Computed values

At the r2SCAN level, Nb3CuN (Cmcm, #63) shows a N(E_F) of 0.65 per eV per atom.
At the r2SCAN level, CrCo2ZnC (P4/mmm) shows a N(E_F) of 0.69 per eV per atom.
At the r2SCAN level, RuPtZnAl (F-43m, #216) shows a N(E_F) of 0.27 per eV per atom.
According to r2SCAN, Ba7Ag4Au (Cm, #8) has a N(E_F) of 0.71 per eV per atom.
According to r2SCAN, ScCu2Ga2 (Immm, #71) has a N(E_F) of 0.33 per eV per atom.
At the r2SCAN level, HfCo5B2 (Immm, #71) shows a N(E_F) of 0.59 per eV per atom.
At the r2SCAN level, MgPdZn (Imma, #74) shows a N(E_F) of 0.32 per eV per atom.
At the r2SCAN level, Y3Mg2Au3Cd (Amm2, #38) shows a N(E_F) of 0.67 per eV per atom.
At the r2SCAN level, YNi12B6 (Cmc21, #36) shows a N(E_F) of 0.45 per eV per atom.
According to r2SCAN, BaAuInGe2 (I4mm, #107) has a N(E_F) of 0.32 per eV per atom.
At the r2SCAN level, Ti5Ga4 (P63/mcm, #193) shows a N(E_F) of 0.84 per eV per atom.
According to r2SCAN, WCrAl2 (P4mm) has a N(E_F) of 0.40 per eV per atom.
According to r2SCAN, LaY2In2 (P-1, #2) has a N(E_F) of 0.57 per eV per atom.
According to r2SCAN, CaMg4Rh2 (P42/mnm, #136) has a N(E_F) of 0.34 per eV per atom.
At the r2SCAN+rVV10 level, MnTaS4 (Pmn21, #31) shows a N(E_F) of 0.31 per eV per atom.
At the r2SCAN level, BaGaSn (P63/mmc, #194) shows a N(E_F) of 0.44 per eV per atom.
At the r2SCAN level, NbV2Al2 (C2/m) shows a N(E_F) of 0.44 per eV per atom.
At the r2SCAN level, Rh6IrAl (P4/mmm) shows a N(E_F) of 0.76 per eV per atom.
According to r2SCAN, HfPt2Al3 (Pmc21, #26) has a N(E_F) of 0.39 per eV per atom.
At the r2SCAN level, Mg2IrAg2 (I4/mmm) shows a N(E_F) of 0.28 per eV per atom.
At the r2SCAN level, Nb6SbTe (Pm-3, #200) shows a N(E_F) of 0.41 per eV per atom.
At the r2SCAN level, Mg6Pd2Zn (P-3m1, #164) shows a N(E_F) of 0.28 per eV per atom.
At the r2SCAN level, Hf (P63/mmc, #194) shows a N(E_F) of 1.04 per eV per atom.
According to r2SCAN, Y2Pt4ZnSi3 (P-4m2, #115) has a N(E_F) of 0.44 per eV per atom.